Task: estimate the HSE06 result for PtSrH4 (space group Immm).
Answer: maximum first-shell bond length around strontium 2.734 Å

Q: What does r2SCAN give for SrO2 (space group Cmcm) (ε_biax = +2% in the (001) plane)?
A: The maximum first-shell bond length around strontium is 2.582 Å and the out-of-plane strain ε_⊥ for the (001) orientation is -0.760 %.

Q: What does r2SCAN give for CuSrBaP2 (space group Cmc2_1)?
A: The maximum first-shell bond length around strontium is 3.401 Å.